Computed values

With GGA-PBEsol, we obtain for Mg2Pd2H [Cmce, No. 64] a volumetric mass density of 6.61 g/cm³, a signed distance to the hull of all other phases (positive above) of 11 meV atom⁻¹ and an electronic density of states at the Fermi level N(EF) of 0.27 per eV per atom.
With r²SCAN+U, we obtain for BaNi(SeO4)2 [R-3, No. 148] a volumetric mass density of 4.90 g/cm³ and a signed distance to the hull of all other phases (positive above) of 21 meV atom⁻¹.